Computed values

1. Zr3NbTi2Ge4 (Amm2, #38), biaxially strained by -0.8% in the (100) plane: PET-MAD-S 1.6 (machine-learned potential) E_strain 1.804 meV per atom, mean in-plane stress (negative in compression) -2.046 GPa
2. K3La2ScTe6 (C2/m, #12): r2SCAN+rVV10 nearest-neighbour Sc–Te distance 3.00 Å, nearest-neighbour La–Te distance 3.22 Å, nearest-neighbour K–Te distance 3.45 Å
3. (010)-oriented FrZnI3 surface (Cmc21, #36), 14.7 Å slab: r²SCAN CBM depth below vacuum 2.53 eV
4. LaPt3 (Pm-3m, #221): HSE06 density of electronic states g(E) within roughly 0.2 eV on either side of the Fermi level 0.356 states/eV per atom, average Fermi velocity 6.912 10⁵ m/s
5. In2Si2O7 (C2/m): r²SCAN net spin moment 0.00 μB/atom
6. Mg3Cu2In2 (R-3m, #166): HSE06 average volume per atom 19.4 Å^3/atom
7. Ba2Pt4AgBi3 (P-4m2, #115): r2SCAN+rVV10 n(Bi 6s) per atom summed over filled states 1.8, centre of gravity of the occupied Bi 6s states with respect to the Fermi energy -11.38 eV, n(Bi 6p) per atom summed over filled states 3.6, centre of gravity of the occupied Bi 6p states with respect to the Fermi energy -3.49 eV
8. ZnTiSb2O6 (P-1, #2): r2SCAN+rVV10 average volume per atom 13.5 Å^3/atom